PBEsol gives cubic HfAuZn2 (space group F-43m) a cell volume of 260.8 Å³ and a number of formula units Z of 4.
MACE-MPA-0 (machine-learned potential) gives cubic MnFe2Si (space group Fm-3m) a cell volume (16 atoms) of 173.7 Å³.
r²SCAN gives BaCaAu2As2 (space group Pnnm) a cell volume of 301.3 Å³ and a number of formula units Z of 2.
vdW-DF2 predicts that tetragonal Cu2CdGeTe4 (space group I-4) has a cell volume of 525.1 Å³ and a number of formula units Z of 2.
SevenNet-l3i5 (machine-learned potential) predicts that Ba3Mg3Au6ZnCd2 (space group C2) has a cell volume of 782.0 Å³ and a number of formula units Z of 2.
MACE-MPA-0 (machine-learned potential) predicts that tetragonal bilayer strontium ruthenate has a cell volume (Z = 2) of 324.1 Å³.
PBEsol gives BaCaTi2O6 (space group Amm2) a cell volume of 241.2 Å³ and a number of formula units Z of 2.
r²SCAN gives orthorhombic Ni13Pd4PtIn6N4 (space group Pmm2) a cell volume of 350.8 Å³ and a number of atoms in the cell of 28.
PBEsol predicts that monoclinic Mg2CdZnS4 (space group Pm) has a cell volume of 177.9 Å³, a number of formula units Z of 1 and a volume per atom of 22.24 Å³.
r²SCAN gives cubic Sr2Ge (distrontium germanide) (space group Fm-3m) a cell volume (12 atoms) of 447.0 Å³ and a volume per atom of 37.25 Å³.
PBE gives orthorhombic LaTiO3 (space group Pnma) a cell volume (Z = 4) of 250.0 Å³.
vdW-DF2 predicts that HfVW (space group P4/nmm) has a cell volume of 108.5 Å³ and a number of atoms in the cell of 6.
PBEsol gives tetragonal Ag2GeMoN4 (space group I-4) a cell volume of 213.2 Å³ and a number of atoms in the cell of 16.
r²SCAN predicts that monoclinic Zn2Sc2O5 (space group P21) has a cell volume of 849.6 Å³, a number of atoms in the cell of 72 and a volume per atom of 11.80 Å³.
HSE06 predicts that rhombohedral LiLaSe2 (space group R-3m) has a cell volume (hexagonal axes) of 309.7 Å³ and a number of atoms in the cell of 12.
r²SCAN gives tetragonal UCoP2 (space group P4/nmm) a cell volume (8 atoms) of 128.7 Å³.
AM05 gives KAg2VO4 (space group I-42m) a cell volume of 243.2 Å³ and a number of atoms in the cell of 16.
MACE-MPA-0 (machine-learned potential) gives tetragonal Pb2C (space group I-4m2) a cell volume of 303.2 Å³ and a number of atoms in the cell of 12.
PBE predicts that Ba2TiSnO6 (space group Pmm2) has a cell volume (Z = 1) of 139.7 Å³.
TPSS predicts that cubic ZrNb3 (space group Fm-3m) has a cell volume (16 atoms) of 301.4 Å³.
r²SCAN predicts that orthorhombic ScTi2CuB5 (space group Cmcm) has a cell volume (Z = 4) of 351.4 Å³.
PBEsol predicts that trigonal Ga3PAsSb (space group P3m1) has a cell volume of 142.1 Å³ and a number of formula units Z of 1.
r2SCAN+rVV10 gives tetragonal AgCuCdGeSe4 (space group I-4) a cell volume of 388.5 Å³, a number of atoms in the cell of 16 and a volume per atom of 24.28 Å³.
PET-MAD-S 1.6 (machine-learned potential) predicts that tetragonal NaSr2SiI (space group P4mm) has a cell volume of 210.5 Å³, a number of formula units Z of 1 and a volume per atom of 42.10 Å³.